Compound & Space group & System & Functional & Remark & Result & experiment \\
\hline
GeSn2Te3 & Cmc21 & temperature: 300 & r²SCAN+rVV10 & - & c-axis lattice thermal conductivity at 300 K from the Boltzmann transport equation with r2SCAN 1.12 W/(m·K) & - \\
2H-molybdenum diselenide & P63/mmc & - & r²SCAN+rVV10 and r²SCAN & - & position of the strongest Raman peak 248 cm⁻¹; area fraction of the most intense Raman line in per cent 79; scattering efficiency of the strongest Raman line 3600 ×10⁻⁹ per cm per sr; summed Raman efficiency ΣS_i (all peaks) 4600 ×10⁻⁹ per cm per sr; average electronic permittivity ε_el 12.78 & electronic permittivity 17.1 (2H, in the basal plane, infrared reflectivity) \\
LuNiBC & P4/nmm & - & r2SCAN meta-GGA & - & lutetium 5d density of states at the Fermi energy per eV per lutetium atom 0.19; lutetium 4f density of states at the Fermi energy per eV per lutetium atom 0.004; nickel 3d density of states at the Fermi energy per eV per nickel atom 0.16; boron 2p density of states at the Fermi energy per eV per boron atom 0.11; carbon 2p density of states at the Fermi energy per eV per carbon atom 0.11 & - \\
AgFe2InTe4 & I-42m & - & HSE06 fit to orders, Monte Carlo & classical, and 278 K with the quantum factor & Néel temperature T_N from a fit to HSE06 energies of magnetic orderings 186 K & - \\
GeMn3O6 & R3 & - & r²SCAN+U & - & bulk/shear modulus ratio 2.52; P-wave velocity V_P 7.21 km/s; shear sound velocity 3.67 km/s; average sound velocity 4.12 km/s; Θ_D 562 K; amorphous limit of the lattice thermal conductivity 1.7 W/(m·K) & - \\
C12H22CdN4O14 & P-1 & - & r²SCAN+rVV10 & - & effective mass of electrons 18.00 m₀ & - \\
actinium oxybromide (AcOBr) & P4/nmm & - & rev-vdW-DF2 & - & formation energy -3.13 eV atom⁻¹ & - \\
Pbcn MgNb2O6(100) on P63/mmc MoSe2(0001) & - & - & r²SCAN+rVV10 & - & ideal work of separation (W_sep) 0.46 J/m²; shortest interatomic distance across the interface 2.69 Å; interfacial dipole energy -0.10 eV & - \\